Compound  Space group  Case  Functional  Result
Sr2PdP3  P21/c  -  r2SCAN  average QTAIM atomic volume of Sr 18.8 Å³; average QTAIM atomic volume of Pd 23.4 Å³; average QTAIM atomic volume of P 24.8 Å³
RuTaAs  F-43m, No. 216  +3% biaxial strain in the (111) plane  HSE06  calculated Eg (direct) 1.181 eV